formula; space group; system; theory; remark; result; lab value
SnCdAsP; R3m, No. 160; T/K = 300; r²SCAN+rVV10; -; "median free path (heat carriers) 180 nm; median speed (heat carriers) 2.0 km/s; median lifetime (heat carriers) 95 ps"; -
NiPtCoFe; Pmmm, No. 47; -; EAM (force field); -; bulk modulus 185 GPa; -
V2BaSiO8; P-3, No. 147; -; r2SCAN; -; "electron density of states mass 8.6 m_e; effective density of conduction states at 300 K 6.3e+20 per cm³; distance to the next conduction band 0.00 eV; hole mass 3.4 m_e; hole density of states mass 6.8 m_e; effective density of valence states at 300 K 4.4e+20 per cm³"; -
CuAl2-type NiTa2; -; (301)-oriented surface, NSP calculation; r2SCAN; -; surface energy 3.06 J/m²; -
GaInZn3O6; R3m, No. 160; vacancy on the Ga sublattice (V(Ga)), under the most favorable growth conditions for the defect; r²SCAN with HSE06 band edges; -; formation energy with Fermi level in mid gap 4.51 eV; -
RhAgK2F6; Fm-3m, No. 225; -; r2SCAN; -; "field gradient Vzz (K) 0.00 ×10²¹ V/m²; field gradient Vzz (Ag) 0.00 ×10²¹ V/m²; field gradient Vzz (Rh) 0.00 ×10²¹ V/m²; field gradient Vzz (F) 15.3 ×10²¹ V/m²; field gradient's asymmetry (F) 0.00"; -
tetragonal PrSF(001) on a hexagonal WS2(0001) substrate; -; -; r²SCAN+rVV10 with HSE06 band edges; 4f levels left out; "valence offset (film less substrate) -1.58 eV; conduction offset (film less substrate) -1.00 eV"; -
La3Ag4Al2; C2/m; -; r2SCAN; -; elastic constant (C46) -11.1 GPa; -
Ni2Te3O8; C2/c, No. 15; T/K = 300; r²SCAN+U; -; "cubic forces at classical thermal displacements percent of harmonic 15; four phonon percent of heat carrying phonons scattering 6; tunnelling percent of conductivity 10"; -
Pd2Co2Hf3Si5; Pmm2, No. 25; -; BEEF-vdW; -; formation energy -0.49 eV per atom; -
Sc4AsTeSe2; P2/m, No. 10; -; r2SCAN; -; "electrons per atom (filled shells, Sc 3d) 1.9; band centre from the Fermi level (filled shells, Sc 3d) -3.08 eV; electrons per atom (filled shells, As 4s) 1.6; band centre from the Fermi level (filled shells, As 4s) -11.69 eV; electrons per atom (filled shells, As 4p) 4.1; band centre from the Fermi level (filled shells, As 4p) -3.53 eV"; -
AcSbF8; P21/m; -; HSE06; -; calculated band gap 6.18 eV; -
Kr; Fm-3m, No. 225; pressurized to 3 GPa; HSE06+BSE; -; "binding energy of the lowest direct exciton 1.066 eV; energy of the lowest bright exciton 7.874 eV; refractive index at 589 nm with excitons 1.661"; Kr (solid, Fm-3m) at ambient pressure: exciton binding energy 1.5 eV (Frenkel exciton, gap minus lowest exciton energy), refractive index 1.346 (at 546.1 nm, solid at the triple point)
orthorhombic BeSiN2; -; native Be interstitial (Be(i)); HSE06; further charges may be stable; "transition level above valence band (+2/+1) 4.03 eV; transition level below conduction band (+2/+1) 2.48 eV; transition level above valence band (+1/0) 4.44 eV; transition level below conduction band (+1/0) 2.06 eV"; -
Zr2CSb; P63/mmc, No. 194; -; r2SCAN; -; "absorption of a small sphere in water (400 to 700 nm) 17 μm²/μm³; absorption of a small sphere in water (700 to 1350 nm) 5.6 μm²/μm³"; -
U2CmO6; Cc, No. 9; -; r²SCAN+U; -; "mean Bader charge (U) 2.75 e; mean Bader charge (Cm) 2.17 e; mean Bader charge (O) -1.28 e"; -
MgScCa; P4/nmm, No. 129; -; r2SCAN; -; "plasma frequency 2.34 eV; rms Fermi velocity 3.22 ×10⁵ m/s; resistivity times mean free path 32.6 ×10⁻¹⁶ Ω m²; lowest plasma frequency 0.64 eV; highest plasma frequency 2.84 eV; resistivity times mean free path along best axis 22.8 ×10⁻¹⁶ Ω m²"; -
Ce3B2N4; Immm; -; r2SCAN; -; "reflectance (450 nm) 34 %; reflectance (550 nm) 38 %; reflectance (633 nm) 33 %; reflectance (650 nm) 32 %"; -
pyrochlore Mn2Ho2O7; -; -; HSE06, on the structure from r²SCAN+U; -; electronic permittivity in HSE06 6.15; -
O2PbF5; P-1, No. 2; -; r²SCAN+rVV10 shifted to the HSE06 gap; -; "refractive index at 589 nm (at 44° from a) 1.51; refractive index at 589 nm (at 21° from b) 1.78; refractive index at 589 nm (at 28° from c) 2.12"; -
AgSrF5; C2/c, No. 15; -; r²SCAN and HSE06; -; highest polar longitudinal frequency 579 cm-1; -
Ta3Pd; Cmmm; -; r2SCAN; -; volume 17.1 Å³ per atom; -
VNbCu6Te8; P-42m, No. 111; Ti on the Nb site (Ti(Nb)); r²SCAN+rVV10 with HSE06 band edges; -; "transition level above valence band (0/-1) 0.07 eV; transition level below conduction band (0/-1) 1.29 eV"; -
Cs2AgVS4; Fddd; -; B3LYP; -; calculated least direct gap 2.98 eV; -
Ga3CuLa; I-4m2, No. 119; -; r2SCAN; -; "quadrupole coupling size (Cu) 16.0 MHz; highest NQR line (Cu) 7.98 MHz"; -
MoCoTeO6; P21212, No. 18; -; r²SCAN+U+rVV10; -; "density 5.44 g/cm³; energy above competing phases 12 meV/atom"; -
NbTi2NiN5; C2/m, No. 12; -; r2SCAN; -; lead of parallel spins over the best other order -21 meV per magnetic atom; -
Sn3Sc; Cmcm, No. 63; (010)-oriented surface, terminated by 2 Sn over Sc; r2SCAN; -; tensile surface stress averaged over directions 0.2 N/m; -
MoHfN2; Pnma, No. 62; (010)-oriented surface, d_slab = 7.5 Å; r2SCAN; -; density of states within about 0.2 eV of the Fermi level 0.363 states/eV per atom; -
AuCsCl4; C2/c, No. 15; p-type transport; r²SCAN + spin-orbit coupling; -; "highest power factor over relaxation time (300 K) 13 ×10¹⁰ W/(m K² s); highest power factor over relaxation time (900 K) 17 ×10¹⁰ W/(m K² s)"; -
NbO(AsO4); P4/n; -; r2SCAN; -; "calculated least direct gap slope with log volume 2.95 eV; hydrostatic bulk modulus 58.5 GPa"; -
CuCoHf4P2; Pm, No. 6; -; r2SCAN; -; "states at the Fermi level per eV per atom of its element (Hf 5d) 0.63; states at the Fermi level per eV per atom of its element (Co 3d) 0.63; states at the Fermi level per eV per atom of its element (Cu 3d) 0.12; states at the Fermi level per eV per atom of its element (P 3p) 0.079"; -